Simulation summary

Formula, Symmetry, Theory, Result
HfNb2Si3, Cmmm, DFT-PBEsol, cell volume (12 atoms) 191.1 Å³
Cs2ZnCdAs2, P-4m2, DFT-PBEsol, cell volume (6 atoms) 175.1 Å³
Bi2Sb, R-3m, rev-vdW-DF2, "cell volume (hexagonal axes, 18 atoms) 641.7 Å³"
Au6CdY2, Immm, DFT-r2SCAN, cell volume 364.5 Å³; number of atoms in the cell 18
CaHfMn4Si4, C2/m, PET-OMat-S (machine-learned potential), cell volume (20 atoms) 300.6 Å³; volume per atom 15.03 Å³
S6V2Zn, C2/m, rev-vdW-DF2, cell volume (Z = 2) 312.9 Å³
La5Fe3Ga2, I213, DFT-r2SCAN, cell volume (40 atoms) 973.6 Å³; volume per atom 24.34 Å³
FeSi, P21/c, DFT-r2SCAN, cell volume (Z = 4) 87.60 Å³; volume per atom 10.95 Å³
D019 Mg3Y, P63/mmc, DFT-PBEsol, cell volume (Z = 2) 195.6 Å³
Li4TiSiO6, Cm, DFT-r2SCAN, cell volume 249.4 Å³; number of atoms in the cell 24
cubic GeS, Fm-3m, DFT (LDA), cell volume (8 atoms) 147.8 Å³; volume per atom 18.47 Å³
AlO3Si, P-31m, DFT-PBEsol, cell volume (10 atoms) 108.1 Å³
PtSn, P213, DFT-HSE06, cell volume (8 atoms) 157.1 Å³
O9Se3Sm2, P-1, DFT-r2SCAN, cell volume (Z = 2) 423.9 Å³; volume per atom 15.14 Å³
PtTe3, C2/m, r²SCAN+rVV10, cell volume (Z = 2) 209.5 Å³
BiGeSbSe4, I-4m2, SevenNet-0 (machine-learned potential), cell volume (Z = 2) 388.4 Å³
GeMn3Pd4, I4/mmm, DFT-r2SCAN, cell volume 236.6 Å³; number of formula units Z 2; volume per atom 14.79 Å³
CN3Zr4, P-3m1, DFT-PBEsol, cell volume (Z = 1) 96.26 Å³
CoGaNa2O4, Pc, DFT-HSE06, cell volume 213.8 Å³; number of formula units Z 2; volume per atom 13.36 Å³
Cd2TaNbO6, Ima2, DFT-r2SCAN, cell volume (40 atoms) 600.8 Å³; volume per atom 15.02 Å³
CLi6Se, P-6m2, DFT-PBE, cell volume (Z = 1) 110.3 Å³
Cu2SrTe2, I4/mmm, rev-vdW-DF2, cell volume (Z = 2) 247.8 Å³; volume per atom 24.78 Å³
Ge6N8Sr, Imm2, DFT-r2SCAN, cell volume 408.7 Å³; number of formula units Z 2; volume per atom 13.62 Å³
quartz-type GeO2, -, SevenNet-0+D3(BJ) (machine-learned potential), cell volume (9 atoms) 122.4 Å³